First-principles data

PET-OMat-S (machine-learned potential) run on CuAlCl4 (space group Cmmm) (remark: doubtful: it relaxed to a cell whose proportions differ from the given one's by over 8%) finished: volume of the conventional unit cell (12 atoms) = 276.3 Å³
r2SCANh run on ordered Mg0.25Zn0.75S (space group P3m1) finished: volume of the conventional unit cell = 156.5 Å³, number of atoms in the cell = 8
DFT-PBEsol run on NaLiY2Te4 (space group Cm) finished: volume of the conventional unit cell = 461.1 Å³, number of atoms in the cell = 16
EAM (force field) run on Cu2Al3 (space group P-3m1) finished: volume of the conventional unit cell = 79.78 Å³, number of atoms in the cell = 5, volume per atom = 15.96 Å³
DFT (LDA) run on Mo4SSeTe6 (space group P3m1) finished: volume of the conventional unit cell = 265.9 Å³, number of formula units Z = 1, volume per atom = 22.16 Å³
rev-vdW-DF2 run on CoTeI (space group P21/m) finished: volume of the conventional unit cell = 151.7 Å³, number of formula units Z = 2
r2SCAN+U run on Na10Co4O9 (space group P-1) finished: volume of the conventional unit cell (Z = 2) = 645.8 Å³
DFT (r2SCAN) run on CoZn (space group P4/mmm) finished: volume of the conventional unit cell (2 atoms) = 24.16 Å³
DFT-PBEsol run on SbAlNP (space group R3m) finished: volume of the conventional unit cell (hexagonal axes) = 196.8 Å³, number of formula units Z = 3
hybrid DFT (HSE06) run on TaPd2Ni (space group P4/mmm) finished: volume of the conventional unit cell = 57.11 Å³, number of atoms in the cell = 4, volume per atom = 14.28 Å³
DFT (r2SCAN) run on Rb2CdPb (space group Cmcm) finished: volume of the conventional unit cell (16 atoms) = 689.2 Å³
Stillinger-Weber (force field) run on Cd2SeTe (space group R3m) finished: volume of the conventional unit cell (hexagonal axes) = 368.7 Å³, number of formula units Z = 3
hybrid DFT (HSE06) run on TaNb2WO6 (space group R3) finished: volume of the conventional unit cell (hexagonal axes) = 334.3 Å³, number of formula units Z = 3
DFT (r2SCAN) run on TlPd5As (space group P4/mmm) finished: volume of the conventional unit cell = 115.6 Å³, number of formula units Z = 1
DFT-PBEsol run on Sr2RuO2S2 (space group I4/mmm) finished: volume of the conventional unit cell (14 atoms) = 238.1 Å³
PBEsol+D3(BJ) run on simple cubic Sb finished: volume of the conventional unit cell (1 atom) = 27.51 Å³
DFT (r2SCAN) run on Nb3GaCN (space group P-3m1) finished: volume of the conventional unit cell = 158.0 Å³, number of atoms in the cell = 12, volume per atom = 13.17 Å³
r2SCAN+rVV10 run on BiGeSe4 (space group P21/c) finished: volume of the conventional unit cell = 709.9 Å³, number of formula units Z = 4
r2SCAN+rVV10 run on Zn4MnS5 (space group P3m1) finished: volume of the conventional unit cell = 394.2 Å³, number of atoms in the cell = 20
MACE-MPA-0 (machine-learned potential) run on Li4SeS (space group P4/mmm) finished: volume of the conventional unit cell = 102.2 Å³, number of formula units Z = 1
r2SCAN+rVV10 run on Fe5B6 (space group Cmmm) finished: volume of the conventional unit cell (Z = 2) = 172.0 Å³
r2SCAN+rVV10 run on CsNdCdTe3 (space group Cmcm) finished: volume of the conventional unit cell (24 atoms) = 919.9 Å³
rev-vdW-DF2 run on InGaSe2 (space group P3m1) finished: volume of the conventional unit cell = 437.2 Å³, number of formula units Z = 4
r2SCAN+rVV10 run on KBaNb2Se6 (space group Cm) finished: volume of the conventional unit cell (Z = 2) = 532.0 Å³
hybrid DFT (HSE06) run on CuZn2GaS4 (space group I-4) finished: volume of the conventional unit cell = 310.9 Å³, number of formula units Z = 2
DFT-PBEsol run on TaTiIr10 (space group Pmmm) finished: volume of the conventional unit cell = 171.3 Å³, number of formula units Z = 1
DFT (r2SCAN) run on Sc2Al3 (space group Fdd2) finished: volume of the conventional unit cell = 768.0 Å³, number of formula units Z = 8
r2SCAN+U run on NiRuSbO6 (space group P42nm) finished: volume of the conventional unit cell (Z = 2) = 194.9 Å³, volume per atom = 10.83 Å³
DFT-PBE run on Ni8CN (space group Fm-3m) finished: volume of the conventional unit cell (Z = 4) = 416.4 Å³, volume per atom = 10.41 Å³
DFT (r2SCAN) run on V6MoRu5 (space group Cmmm) finished: volume of the conventional unit cell = 324.7 Å³, number of formula units Z = 2, volume per atom = 13.53 Å³
vdW-DF3-opt2 run on B2 RhAl finished: volume of the conventional unit cell = 26.60 Å³, number of atoms in the cell = 2, volume per atom = 13.30 Å³
PET-OMAD-S (machine-learned potential) run on KInCl3 (space group R3) finished: volume of the conventional unit cell (hexagonal axes) = 922.2 Å³, number of atoms in the cell = 30